First-principles data

- melt-quenched amorphous NiMgSi (atomic ratio Ni:Mg:Si = 69:12:19): r2SCAN (remark: a learned potential made the glass; not converged) thermopower at 300 K -3.3 μV/K